| compound | system | functional | remark | result |
|---|---|---|---|---|
| C_Si substitutional defect at the Si(110)-SiO2 interface, graded-interface model | 1.59×10¹⁴ per cm² | r2SCAN | an idealized interface; this method failed its lab check | E(impurity at interface) − E(impurity in bulk Si) -0.46 eV; ΔV_dopant (electron energy, SiO2 − Si) 0.00 eV |
| NiSi2(001)/Si(001) interface with Ga substituted for Si | 1.69×10¹⁴ per cm² | r2SCAN | the reference site may not be converged; an idealized interface; this method failed its lab check | E(impurity at interface) − E(impurity in bulk Si) -0.80 eV; segregation energy E_seg from the NiSi2 interior 0.22 eV; site energy inside NiSi2 with respect to that inside Si -1.02 eV |
| (110)-oriented WSi2 contact on (001)-oriented silicon, with sulfur substituted for silicon at the interface | 1.12×10¹⁴ per cm² | HSE06 | the reference site may not be converged; an idealized interface; the same calculation in r2SCAN failed its lab check | E(impurity at interface) − E(impurity in bulk Si) -2.42 eV; segregation energy E_seg from the WSi2 interior -2.68 eV; site energy inside WSi2 with respect to that inside Si 0.26 eV |
| Al_Si at the C49-TiSi2(010)/Si(001) interface | 1.69×10¹⁴ per cm² | HSE06 | a nearly equal site gives another shift; the contact is strongly strained; an idealized interface; the same calculation in r2SCAN failed its lab check | E(impurity at interface) − E(impurity in bulk Si) -1.32 eV; ΔE_seg from C49-TiSi2 -0.31 eV; partition energy, bulk C49-TiSi2 minus bulk Si -1.01 eV |
| Co-doped TiC(111)/4H-SiC(0001) interface (Co on Ti site) | 0.76×10¹⁴ per cm² | r2SCAN | an idealized interface; this method failed its lab check on Si and Ge | segregation energy E_seg from the TiC interior -2.25 eV; dopant-induced shift of the electron Schottky barrier -0.04 eV |
| (001)-oriented ZrSi contact on (111)-oriented silicon, with germanium substituted for silicon at the interface | 0.49×10¹⁴ per cm² | r2SCAN | the contact is strongly strained; an idealized interface; this method failed its lab check | E(impurity at interface) − E(impurity in bulk Si) -0.13 eV; segregation energy E_seg from the ZrSi interior -0.39 eV |
| H as an interstitial at the interface of ScSi(010) on Si(001) | 1.69×10¹⁴ per cm² | HSE06 | an idealized interface; the same calculation in r2SCAN failed its lab check | E(impurity at interface) − E(impurity in bulk Si) -2.04 eV; segregation energy E_seg from the ScSi interior 0.06 eV; site energy inside ScSi with respect to that inside Si -2.11 eV |
| 4H-SiC(0001) substrate with an Mo(110) contact and interstitial hydrogen at their interface | 1.22×10¹⁴ per cm² | r2SCAN | the contact is strongly strained; the reference site may not be converged; a lone dopant may differ; an idealized interface; this method failed its lab check on Si and Ge | segregation energy E_seg referenced to 4H-SiC bulk (negative = favors interface) -2.97 eV; E(impurity at interface) − E(impurity in bulk Mo) -0.88 eV; ΔE_partition (4H-SiC → Mo) -2.10 eV |
| (212)-oriented NiSi contact on (001)-oriented silicon, with phosphorus substituted for silicon at the interface | 1.69×10¹⁴ per cm² | HSE06 | a nearly equal site gives another shift; the contact is strongly strained; the reference site may not be converged; an idealized interface; the same calculation in r2SCAN failed its lab check | E(impurity at interface) − E(impurity in bulk Si) -0.83 eV; segregation energy E_seg from the NiSi interior -0.65 eV; site energy inside NiSi with respect to that inside Si -0.18 eV |
| Sb_Si at the C49-TiSi2(021)/Si(110) interface | 1.19×10¹⁴ per cm² | HSE06 | the contact is strongly strained; the reference site may not be converged; an idealized interface; the same calculation in r2SCAN failed its lab check | E(impurity at interface) − E(impurity in bulk Si) -1.52 eV; ΔE_seg from C49-TiSi2 -1.55 eV; partition energy, bulk C49-TiSi2 minus bulk Si 0.02 eV |
| gallium substituted for germanium or silicon at the interface of Ge grown on Si(111) | 1.95×10¹⁴ per cm² | HSE06 | - | E(impurity at interface) − E(impurity in bulk Si) -0.53 eV; E(impurity at interface) − E(impurity in bulk Ge) 0.08 eV; solute energy difference (germanium interior minus silicon interior) -0.61 eV |
| Sn substituting for Si at the interface between GaP and the Si(001) substrate | 0.84×10¹⁴ per cm² | r2SCAN | - | E(impurity at interface) − E(impurity in bulk Si) -0.09 eV; change in the band discontinuities (GaP minus silicon) 0.01 eV |
| NiSi(001)/Si(001) interface with N substituted for Si | 1.12×10¹⁴ per cm² | HSE06 | another sort of site lies lower; a nearly equal site gives another shift; the contact is strongly strained; the reference site may not be converged; this method puts another site lower; an idealized interface; the same calculation in r2SCAN failed its lab check | segregation energy E_seg from the NiSi interior -4.42 eV |
| (010)-oriented ScSi contact on (001)-oriented silicon, with phosphorus substituted for silicon at the interface | 0.42×10¹⁴ per cm² | r2SCAN | an idealized interface; this method failed its lab check | E(impurity at interface) − E(impurity in bulk Si) -1.15 eV; segregation energy E_seg from the ScSi interior 0.06 eV |